With PBEsol, we obtain for MgBeSi2P4 in #82 a B0 of 86 GPa.

Calculations on TlBiPo2 in #166 with r2SCAN+rVV10 yield a B0 of 34 GPa.

Calculations on Sr3Ga3NbSi2O14 in #150 with r2SCAN yield a B0 of 104 GPa.

Calculations on Hf3ZrC4 in #221 with r2SCAN yield a B0 of 242 GPa.

With r2SCAN, we obtain for Hf2Pd in #139 a B0 of 146 GPa.

Calculations on Hf2ZrTa3Ti6 in Cmmm with PET-OMat-S (machine-learned potential) yield a B0 of 109 GPa.

With r2SCAN, we obtain for Cu2P4S11 in #5 a B0 of 30 GPa.

Calculations on TlSb4F13 in #82 with r2SCAN yield a B0 of 22 GPa.